Pb2SnCl6 (P212121) was studied in r2SCAN+rVV10, where its total magnetic moment equals 0.00 μB/formula unit. Within HSE06 hybrid DFT, CoO (Cmc21) (remark: doubtful: it relaxed to a cell whose proportions differ from the given one's by over 8%) is found to have a magnetic moment of 0.00 μB per formula unit. NbReO6 (P21) was studied in r2SCAN+rVV10, where its total magnetic moment per formula unit equals 0.00 μB. Within r2SCAN meta-GGA, NdPaO4 (I41/amd) (remark: 4f moments left out) is found to have a net moment per formula unit of 0.00 μB. Within r2SCAN meta-GGA, La2RhPt4Si3 (Ibam) is found to have a magnetic moment of 0.00 μB/formula unit. Within GGA-PBEsol, RbNaSiO3 (Pc) is found to have a magnetic moment per formula unit of 0.00 μB. Within r2SCAN+rVV10, SrZnP2 (I-4m2) is found to have a magnetic moment of 0.00 μB/formula unit. YB4 (P4/mbm) was studied in r2SCAN+rVV10, where its total magnetic moment per formula unit equals 0.00 μB. Within rVV10, C15 LaCo2 (Fd-3m) (remark: another spin order may be lower) is found to have a magnetic moment per formula unit of 1.24 μB. Within r2SCAN meta-GGA, Ca3Sn12(BO3)10 (P-1) is found to have a magnetic moment per formula unit of 0.00 μB. MnRhAu (P4/nmm) was studied in r2SCAN meta-GGA (remark: another spin order may be lower), where its magnetic moment per formula unit equals 4.04 μB. Within r2SCAN+rVV10, Ca3Pt2Bi3 (Cmcm) is found to have a total spin moment of 0.00 μB per formula unit. VSbP (Pmma) was studied in r2SCAN+rVV10 (remark: the magnetic order is undecided), where its total magnetic moment per formula unit equals 0.00 μ_B. Within WC, RhFe7 (Fm-3m) (remark: another spin order may be lower) is found to have a total spin moment of 19.03 μB per formula unit. Within r2SCAN meta-GGA, Ba3(BO3)P (P63/mmc) is found to have a total spin moment per formula unit of 0.00 μB. HfCrN2 (P4/mmm) was studied in r2SCAN meta-GGA (remark: another spin order may be lower), where its total magnetic moment per formula unit equals 3.05 μ_B. Within HSE06+D3, AgCd2GaTe4 (I-42m) is found to have a net magnetic moment of 0.00 μB per formula unit. Within r2SCAN meta-GGA, K2MnI5Cl (I4mm) (remark: another spin order may be lower) is found to have a net magnetic moment of 3.03 μB per formula unit. Within HSE06 hybrid DFT, rutile TiO2 is found to have a net magnetic moment of 0.00 μB per formula unit. Within r2SCAN+rVV10, ScAlSe3 (Pnma) is found to have a net magnetic moment of 0.00 μB per formula unit. Within BLYP, Pt4CoAl5 (P4/mmm) (remark: another spin order may be lower) is found to have a net moment per formula unit of 0.67 μB. Cs2NaTlF6 (Fm-3m) was studied in r2SCAN+rVV10, where its magnetic moment equals 0.00 μB/formula unit. Within r2SCAN+rVV10, Sb5Se5S2 (C2/m) is found to have a magnetic moment of 0.00 μB per formula unit. Ni2RhSb (P4/mmm) was studied in GGA-PBE, where its total magnetic moment per formula unit equals 0.00 μ_B.